Simulation summary

| Crystal | Symmetry | System | Method | Remark | Result | lab value |
|---|---|---|---|---|---|---|
| monoclinic indium(II) selenide | - | - | r2SCAN+SOC | - | valence-band spin splitting 0.00 meV; spin-splitting coefficient αVB 0.00 eV Å; conduction-band spin splitting 0.00 meV; CB spin-splitting coefficient α 0.00 eV Å | - |
| Ca2ThSi8O20 | I422 | - | DFT (r2SCAN) | - | number of electrons in occupied 2p states per O atom 5.2; mean energy of the filled oxygen 2p states measured from the valence band edge -2.59 eV | - |
| (10-10)-oriented PuNi5 surface | P6/mmm | Ni termination above 2 Ni and, on the other side, PuNi termination above Ni | DFT (r2SCAN) | - | mean surface excess energy per unit area 2.04 J/m²; mean surface stress (fxx + fyy)/2 (tension positive) 1.1 N/m | - |
| CuZn2GaTe4 | I-42m | - | r2SCAN+rVV10 and r2SCAN | signs depend on the cell's orientation | piezoelectric coefficient e14 -0.07 C/m2; piezoelectric coefficient e36 -0.07 C/m2 | - |
| Ti2CrGe2 | P4/mbm | - | DFT (r2SCAN) | - | 3d-projected local density of states at the Fermi level per eV per titanium atom 0.98; 3d-projected local density of states at the Fermi level per eV per chromium atom 0.87; 4s-projected local density of states at the Fermi level per eV per germanium atom 0.030; 4p-projected local density of states at the Fermi level per eV per germanium atom 0.13 | - |
| Li4TaNb3O12 | R3 | oxygen monovacancy, on the 9b lattice site at 0.01, 0.38, 0.47 | r2SCAN with HSE06 band edges | further charges may be stable | number of unpaired electrons (q = +2) 0.00; number of unpaired electrons (q = +1) 1; number of unpaired electrons (q = 0) 0.00 | - |
| amorphous Al56Si34Y10 oxide | - | - | r2SCAN+rVV10 | a learned potential made the glass; this method failed its lab check; its conductivities tend to be low | Allen-Feldman thermal conductivity at 300 K 1.05 W/(m K); thermal diffusivity α at 300 K 0.482 mm²/s | - |
| RhPt3Sn4 | P2/m | - | DFT (r2SCAN) | - | unscreened Drude plasma frequency ħω_p 6.86 eV; minimum Drude plasma frequency over polarization directions 5.42 eV; lowest-energy plasmon 15.11 eV; −Re(ε)/Im(ε) at a wavelength of 633 nm 0.74; solar absorptance of an opaque sample 35 % | - |
| rock-salt aluminium nitride | - | free carriers (electrons) | HSE06+SOC | - | S (900 K, doping 1e+18 cm⁻³) -630 uV/K; S (900 K, doping 1e+19 cm⁻³) -432 uV/K; S (900 K, doping 1e+20 cm⁻³) -243 uV/K; S (900 K, doping 1e+21 cm⁻³) -105 uV/K | - |
| MnFe4SiB2 | I4/mcm | - | DFT (r2SCAN) | - | ε2^inter(0.5 eV) 61; ε2^inter(0.75 eV) 45; ε2^inter(1 eV) 37; ε2^inter(1.25 eV) 29; ε2^inter(1.5 eV) 25; ε2^inter(2 eV) 21 | - |
| In0.125Ga0.875As0.8125P0.1875/In0.375Al0.625P on GaAs(001) | - | - | HSE06+SOC | - | barrier height for electrons going from In0.125Ga0.875As0.8125P0.1875 to In0.375Al0.625P 0.092 eV; barrier height for holes going from In0.125Ga0.875As0.8125P0.1875 to In0.375Al0.625P 0.747 eV; calculated energy gap of In0.125Ga0.875As0.8125P0.1875 1.302 eV; calculated energy gap of In0.375Al0.625P 2.141 eV | - |
| Ca2V2O7 | C2/m | - | DFT (r2SCAN) | - | vibrational Helmholtz energy A_vib at 50 K 71 meV/atom; vibrational Helmholtz energy A_vib at 100 K 69 meV/atom; vibrational Helmholtz energy A_vib at 200 K 59 meV/atom; vibrational Helmholtz energy A_vib at 298 K 42 meV/atom; vibrational Helmholtz energy A_vib at 600 K -46 meV/atom; vibrational Helmholtz energy A_vib at 1000 K -217 meV/atom | - |
| Ta2Au | Fmmm | - | DFT (r2SCAN) | - | unit-cell parameter a 3.672 angstrom; b-axis lattice constant 4.303 angstrom; lattice parameter c 13.38 angstrom; crystal density 17.57 g/cc; mean nearest-neighbour distance 2.828 angstrom | - |
| MgCdHgZnS4 | I-4 | - | DFT (PBEsol) | - | orientationally averaged effective hole mass (harmonic average) 0.423 m₀; shear modulus (VRH average) 20.46 GPa; VRH Young's modulus 55.47 GPa; highest Gamma-point phonon wavenumber of the calculated cell 351.3 cm⁻¹; ΔE_mix vs. I-42m Mg2HgZnS4 and I-42m Cd2HgZnS4 0.159 meV/atom; VRH Poisson's ratio 0.356 | - |
| Zn(dca)2 | Pnma | free holes | r2SCAN+SOC | The holes are so heavy that they may hop rather than move in bands, which the calculation assumes | maximum S²σ/τ at 300 K 12 ×10¹⁰ W/(m K² s); maximum S²σ/τ at 600 K 12 ×10¹⁰ W/(m K² s); maximum S²σ/τ at 900 K 12 ×10¹⁰ W/(m K² s) | - |
| C10H10N2O2 | P21/c | - | r2SCAN+rVV10 shifted to the HSE06 gap | - | long-wavelength limit of the optical refractive index n∞ 1.75; optical permittivity ε_opt 3.05; refractive index at a wavelength of 589 nm 1.79; long-wavelength refractive-index anisotropy 0.204; birefringence at 589 nm 0.226; Abbe value 19 | - |
| TaNb3B4 | Cm | - | DFT (PBEsol) | - | lowest zone-centre optic mode frequency (negative when imaginary) 189.3 cm⁻¹ | - |
| Ba2InO3Br | P4/nmm | - | r2SCAN+D3(BJ) | - | heat of formation -2.58 eV/atom | - |
| cubic RhSi (100) contact on tetragonal ZnF2 (100) | - | - | r2SCAN+rVV10 with HSE06 band edges | this method failed a lab check: a barrier's change between two metals on one substrate | n-type barrier height 1.61 eV; p-type barrier height 4.54 eV | - |
| α-PbO2-type SnO2 | Pbcn | -2.4% uniaxial strain along [001] | rigid-ion Morse (force field) | - | energy relative to the unstrained structure 6.227 meV/atom; uniaxial stress (tension positive) -6.963 GPa | - |
| Y(HF)(BF4)2F | P21/m | - | DFT (r2SCAN) | has imaginary modes; without LO-TO splitting | highest phonon wavenumber at q = 0 (without LO–TO splitting) 3282 cm⁻¹ | - |
| CoNi12Ag3 | P4/mmm | - | DFT (PBEsol) | without LO-TO splitting | highest phonon wavenumber at q = 0 (without LO–TO splitting) 282 cm⁻¹ | - |
| Au4MnNiGe2S8 | Amm2 | - | DFT (PBEsol) | - | cell volume per atom 20.2 A^3/atom | - |
| Tb3CuGeSe7 | P63 | - | DFT (r2SCAN) | - | shear modulus of elasticity 27.4 GPa; Young's modulus E 70.8 GPa; Poisson's ratio ν 0.29; crystal density 6.87 g/cc; bulk modulus 54.2 GPa; universal elastic anisotropy index 1.2 | density = 6.985 g/cm³ (hexagonal, calculated from X-ray cell) |
| Zr2PtZn | Amm2 | - | DFT (r2SCAN) | - | ε2^inter(3 eV) 13; ε2^inter(5 eV) 8.9 | - |
| gadolinium digermanate | P1 | - | DFT (r2SCAN) | - | bulk modulus 121 GPa | - |
| ScSiSe3 | R-3 | - | r2SCAN+SOC | The undoped crystal's own electrons and holes change the coefficient by 10 μV/K or more up to 10¹⁸ per cm³ at 900 K, and the second set's often at heavier doping and lower temperature too. Those values hang on the gap, and on giving electrons and holes the same relaxation time. r2SCAN usually makes a gap too narrow. HSE06 gives these bands a gap of 2.02 eV | intrinsic thermopower at 900 K with a scattering rate proportional to the density of states -714 uV/K | - |
| LaRhSi3 | I4mm | - | DFT (r2SCAN) | - | 5d-projected local density of states at the Fermi level per eV per lanthanum atom 0.29; 4f-projected local density of states at the Fermi level per eV per lanthanum atom 0.11; 4d-projected local density of states at the Fermi level per eV per rhodium atom 0.31; 3p-projected local density of states at the Fermi level per eV per silicon atom 0.26 | - |
| amorphous La69Hf18Si13 oxide | - | - | r2SCAN+rVV10 | a learned potential made the glass; this method failed its lab check; its conductivities tend to be low | Allen–Feldman thermal conductivity κAF at T = 600 K 0.777 W/(m K) | - |
| Ba3U2NpO9 | P-3m1 | - | r2SCAN+U | - | mean Ba Bader volume 25.7 Å3; mean U Bader volume 16.4 Å3; mean Np Bader volume 15.9 Å3; mean O Bader volume 15.6 Å3 | - |
| TiTaRe2 | Pmmm | - | DFT (PBEsol) | - | lowest zone-centre optic mode frequency (negative when imaginary) 125.2 cm⁻¹; electron-phonon coupling strength λ 0.247; electron MFP at 300 K 15.79 nm | - |
| AcON | C2/m | - | DFT (r2SCAN) | - | splitting between the top valence band and the next same-spin band 0.14 eV | - |